Zn2TaN3 (No. 36), N antisite on the Zn site by r2SCAN with HSE06 band edges → zero-phonon line (ZPL) for hole capture at q = 0 1.83 eV, relaxation energy E_rel (hole capture, initial charge 0) 0.79 eV, ⟨ħω⟩ (h⁺ capture, initial q = 0) 69 meV, classical activation energy for non-radiative capture of a hole by the defect with charge 0 0.35 eV, PL peak position for radiative hole capture by the 0 charge state 1.04 eV, FWHM at room temperature of the luminescence from hole capture by a centre of charge 0 0.59 eV
strontium zincate (No. 33), holes by r2SCAN with spin–orbit coupling (remark: The holes are so heavy that they may hop rather than move in bands, which the calculation assumes) → Seebeck coefficient at room temperature and a carrier concentration of 1e+18 cm⁻³ 799 μV K⁻¹, Seebeck coefficient at room temperature and a carrier concentration of 1e+19 cm⁻³ 600 μV K⁻¹, Seebeck coefficient at room temperature and a carrier concentration of 1e+20 cm⁻³ 402 μV K⁻¹, Seebeck coefficient at room temperature and a carrier concentration of 1e+21 cm⁻³ 209 μV K⁻¹
CsTl2LaCl6 (No. 146) by r2SCAN+rVV10 → La 4f PDOS per atom integrated over occupied states 0.2, normalized first moment of the occupied La 4f projected density of states about the VBM -1.28 eV, Cl 3p PDOS per atom integrated over occupied states 5.5, normalized first moment of the occupied Cl 3p projected density of states about the VBM -1.58 eV
B2 CoFe, (110) biaxial strain, ε = +1.5% by HSEsol → net magnetic moment μ 2.5 μB per atom; vs lab value: unstrained CoFe (CsCl type (B2), Pm-3m): saturation moment per atom = 2.35 μB (atomically ordered)